Calculations on LaGaSe2 [Pmc21] with PBEsol (remark: doubtful) yield a static dielectric constant ε_0 of 22.6.
With r²SCAN with hybrid band edges, we obtain for a-Ti0.8Ga0.2O1.9 on a 4H-SiC substrate (remark: a learned potential made the glass) a valence band offset (VBO, hole barrier) of 1.935 eV.
Calculations on Mn3NiO8 [R-3m] with r²SCAN+U yield a magnetic moment of 0.00 μB per atom.
Calculations on antiperovskite Sc3InN [Pm-3m] (-1.2% uniaxial strain along [110]) with OFR2 yield a D(E) averaged from about 0.2 eV below to about 0.2 eV above E_F of 0.472 states/eV per atom, a strain energy E_s of 1.786 meV/atom and a uniaxial stress (tension positive) of -2.623 GPa.